Simulation summary

With r²SCAN+U, we obtain for Fe3ZnO4 (C2/c) a magnetic moment per formula unit of 0.00 μB.

Calculations on double perovskite WMgBa2O6 (Fm-3m) with r2SCAN meta-GGA yield a net moment of 0.00 μB/formula unit.

With r²SCAN+U, we obtain for FeNiFr2O4 (R-3) a magnetic moment of 0.00 μB per formula unit.

With r2SCAN meta-GGA, we obtain for Li3SrMnN3 (R-3) a magnetic moment of 0.00 μB per formula unit.

With r2SCAN meta-GGA, we obtain for Han purple (CuBaSi2O6) (I4/mmm) a total magnetic moment per formula unit of 0.00 μB.

Calculations on Rh2Te3 (R-3c) with r2SCAN meta-GGA yield a total spin moment of 0.00 μB per formula unit.

Calculations on Co8Ir (I4/mmm) with vdW-DF-cx yield a net moment of 12.69 μB/formula unit.

Calculations on AlPtMn (P63/mmc) with r2SCAN meta-GGA (remark: the magnetic order is undecided) yield a total magnetic moment of 4.00 μB/formula unit.

With r²SCAN+rVV10, we obtain for Sr2C7P (P-1) a magnetic moment of 0.00 μB per formula unit.

Calculations on AlGeTe (P-3m1) with r²SCAN+rVV10 yield a magnetic moment per formula unit of 0.00 μB.

With r2SCAN meta-GGA, we obtain for GaCo4Mn3 (Cmmm) (remark: another spin order may be lower) a net moment per formula unit of 12.89 μB.

With DFT (PBEsol), we obtain for IrCo (P63/mmc) (remark: not the ground state) a net magnetic moment of 1.94 μB/formula unit.

Calculations on Cu2PdNiSr4 (Pm) with r2SCAN meta-GGA yield a magnetic moment per formula unit of 0.00 μB.

With OFR2, we obtain for Mn4TaSc (P4/mmm) (remark: doubtful; another spin order may be lower) a total spin moment per formula unit of 3.45 μB.

With r²SCANh, we obtain for Al2GaSi4As3 (R3m) a net magnetic moment per f.u. of 0.00 μB.

Calculations on ZnAg2Ti4Mg (R-3m) with r2SCAN meta-GGA (remark: another spin order may be lower) yield a magnetic moment per formula unit of 2.82 μB.

With r2SCAN meta-GGA, we obtain for SrGe2O5 (Pbam) a net magnetic moment per f.u. of 0.00 μB.

With r²SCAN+rVV10, we obtain for Si3C13 (P2) a magnetic moment of 0.00 μB/formula unit.

With r²SCAN+D4, we obtain for Ge2OS (P21) a magnetic moment per formula unit of 0.00 μB.

Calculations on ZnAg2GeS4 (Pc) with r2SCAN meta-GGA yield a magnetic moment of 0.00 μB per formula unit.

Calculations on CsNi3FeO8 (R-3m) with r²SCAN+U yield a total magnetic moment of 0.00 μB per formula unit.

With DFT (PBEsol), we obtain for NbHf2VO8 (I-4) (remark: another spin order may be lower) a net magnetic moment of 2.00 μB per formula unit.

With v2-sregTM, we obtain for cubic Laves phase Pt2Pu a total magnetic moment of 5.19 μB per formula unit.

Calculations on Rh3La4As2Te2 (Imm2) with DFT (PBE) yield a total magnetic moment per formula unit of 0.00 μB.